[r2SCAN+rVV10 with HSE06 band edges] TiC(100)/GaS monolayer (remark: this method failed a lab check: a barrier's change between two contacts, against spectra): electron barrier height = 0.695 eV, hole barrier height = 2.58 eV
[DFT (r2SCAN)] TbNi3Ga2 [P6/mmm, No. 191]: Tb 5d orbital occupancy per atom = 2.2, EF-referenced center of mass of the occupied Tb 5d partial DOS = -3.07 eV, Ni 3d orbital occupancy per atom = 8.9, EF-referenced center of mass of the occupied Ni 3d partial DOS = -2.21 eV, Ga 4s orbital occupancy per atom = 1.2, EF-referenced center of mass of the occupied Ga 4s partial DOS = -7.40 eV